First-principles data

* W3Hf3CN5 (#156): PET-OMat-S (machine-learned potential) unit-cell volume (Z = 1) 132.7 Å³, volume per atom 11.06 Å³
* AgCuPd3Sr (#194): BEEF-vdW unit-cell volume (12 atoms) 237.8 Å³
* Sc6Ni12IrPt3Si7 (R3m): r2SCAN meta-GGA cell volume V (hexagonal axes, Z = 3) 1175 Å³
* Sc4S2TeSeH4 (C2/m): PET-OMAD-S (machine-learned potential) cell volume 324.8 Å³, number of formula units Z 2
* In3La2Sr2 (#166): r2SCAN meta-GGA volume of the unit cell (hexagonal axes) 753.1 Å³, number of atoms in the cell 21
* CdLi2SiSe4 (#31): HSE06+D3 conventional cell volume 361.9 Å³, number of formula units Z 2
* GaYCu2Se4 (#121): HSE06 hybrid DFT unit cell volume 390.9 Å³, number of atoms in the cell 16
* Ti3Y2Ca3O12 (#230): r2SCAN meta-GGA unit cell volume 2174 Å³, number of formula units Z 8